Calculated properties

Na₂GeS₃ (space group P2₁/c) by r2SCAN+SOC -> valence-band spin splitting Δ_v 0.00 meV, spin-splitting coefficient α_VB 0.00 eV Å, spin splitting Δ_CB 0.00 meV, spin-splitting coefficient α_CB 0.00 eV Å
NaTlSn₂F₆ (space group R3) by r2SCAN+SOC -> valence-band spin splitting Δ_v 0.00 meV, spin splitting Δ_CB 200 meV
Cs₂HfCl₂F₄ (space group C2/m) by r2SCAN+SOC -> valence-band spin splitting Δ_v 0.00 meV, spin-splitting coefficient α_VB 0.00 eV Å, spin splitting Δ_CB 0.00 meV, spin-splitting coefficient α_CB 0.00 eV Å
Cs₃Rb₃ZnF₈ (space group R3̄m) by r2SCAN+SOC -> valence-band spin splitting Δ_v 0.00 meV, spin-splitting coefficient α_VB 0.00 eV Å, spin splitting Δ_CB 0.00 meV, spin-splitting coefficient α_CB 0.00 eV Å
C₁₂H₁₀Cd₂N₁₆ (space group P1̄) by r2SCAN+SOC -> valence-band spin splitting Δ_v 0.00 meV, spin-splitting coefficient α_VB 0.00 eV Å, spin splitting Δ_CB 0.00 meV, spin-splitting coefficient α_CB 0.00 eV Å
C₃₅H₂₄N₂O₁₄Rh₂ (space group P1̄) by r2SCAN+SOC -> valence-band spin splitting Δ_v 0.00 meV, spin-splitting coefficient α_VB 0.00 eV Å, spin splitting Δ_CB 0.00 meV, spin-splitting coefficient α_CB 0.00 eV Å
AgAlSnSe₄ (space group Imma) by r2SCAN+SOC -> valence-band spin splitting Δ_v 0.00 meV, spin-splitting coefficient α_VB 0.00 eV Å, spin splitting Δ_CB 0.00 meV, spin-splitting coefficient α_CB 0.00 eV Å
Pb₄Ga₄GeS₁₂ (space group P4̄2₁c) by r2SCAN+SOC -> valence-band spin splitting Δ_v 0.00 meV, spin splitting Δ_CB 110 meV
Sr₂LuSbO₆ (space group C2/m) by r2SCAN+SOC -> valence-band spin splitting Δ_v 0.00 meV, spin-splitting coefficient α_VB 0.00 eV Å, spin splitting Δ_CB 0.00 meV, spin-splitting coefficient α_CB 0.00 eV Å
RaSrPo₂ (space group R3̄m) by r2SCAN+SOC -> valence-band spin splitting Δ_v 0.00 meV, spin-splitting coefficient α_VB 0.00 eV Å, spin splitting Δ_CB 0.00 meV, spin-splitting coefficient α_CB 0.00 eV Å
Tl₂ZrBr₆ (space group R3̄) by r2SCAN+SOC -> valence-band spin splitting Δ_v 0.00 meV, spin-splitting coefficient α_VB 0.00 eV Å, spin splitting Δ_CB 0.00 meV, spin-splitting coefficient α_CB 0.00 eV Å
Li₄ZrTiO₆ (space group C2) by r2SCAN+SOC -> valence-band spin splitting Δ_v 3 meV, spin splitting Δ_CB 0.00 meV
PbPtH₂F₈ (space group C2/m) by r2SCAN+SOC -> valence-band spin splitting Δ_v 0.00 meV, spin-splitting coefficient α_VB 0.00 eV Å, spin splitting Δ_CB 0.00 meV, spin-splitting coefficient α_CB 0.00 eV Å
C₁₂H₁₄N₂O₂ (space group P1̄) by r2SCAN+SOC -> valence-band spin splitting Δ_v 0.00 meV, spin-splitting coefficient α_VB 0.00 eV Å, spin splitting Δ_CB 0.00 meV, spin-splitting coefficient α_CB 0.00 eV Å
C₉H₁₃NO₆S (space group P2₁) by r2SCAN+SOC -> valence-band spin splitting Δ_v 0.00 meV, spin splitting Δ_CB 0.00 meV
SbF₃ (space group Pnma) by r2SCAN+SOC -> valence-band spin splitting Δ_v 0.00 meV, spin-splitting coefficient α_VB 0.00 eV Å, spin splitting Δ_CB 0.00 meV, spin-splitting coefficient α_CB 0.00 eV Å
C₈H₁₂CdN₁₀O₂ (space group Cc) by r2SCAN+SOC -> valence-band spin splitting Δ_v 0.00 meV, spin splitting Δ_CB 0.00 meV
C₁₄H₁₀ClNO₃S (space group P1̄) by r2SCAN+SOC -> valence-band spin splitting Δ_v 0.00 meV, spin-splitting coefficient α_VB 0.00 eV Å, spin splitting Δ_CB 0.00 meV, spin-splitting coefficient α_CB 0.00 eV Å
Li₄TlF₇ (space group F4̄3m) by r2SCAN+SOC -> valence-band spin splitting Δ_v 0.00 meV, spin splitting Δ_CB 0.00 meV
northupite (Na₃Mg(CO₃)₂Cl) by r2SCAN+SOC -> valence-band spin splitting Δ_v 0.00 meV, spin-splitting coefficient α_VB 0.00 eV Å, spin splitting Δ_CB 0.00 meV, spin-splitting coefficient α_CB 0.00 eV Å
K₂PbO₂ (space group P1̄) by r2SCAN+SOC -> valence-band spin splitting Δ_v 0.00 meV, spin-splitting coefficient α_VB 0.00 eV Å, spin splitting Δ_CB 0.00 meV, spin-splitting coefficient α_CB 0.00 eV Å
Ba4NpN5 (space group I4) by r2SCAN+SOC -> valence-band spin splitting Δ_v 6 meV, spin-splitting coefficient α_VB 0.11 eV Å, spin splitting Δ_CB 13 meV
Ba₃SrTe₄ (space group Cmmm) by r2SCAN+SOC -> valence-band spin splitting Δ_v 0.00 meV, spin-splitting coefficient α_VB 0.00 eV Å, spin splitting Δ_CB 0.00 meV, spin-splitting coefficient α_CB 0.00 eV Å
Cs2LiScBr6 (space group R-3m) by r2SCAN+SOC -> valence-band spin splitting Δ_v 0.00 meV, spin-splitting coefficient α_VB 0.00 eV Å, spin splitting Δ_CB 0.00 meV, spin-splitting coefficient α_CB 0.00 eV Å